Q: What does PBE+SOC give for Lu (space group P6_3/mmc) (+2% uniaxial strain parallel to [0001])?
A: The electronic density of states near the Fermi level (within about 0.2 eV) is 1.693 states/eV per atom and the Fermi-surface average of vF is 2.978 10⁵ m/s.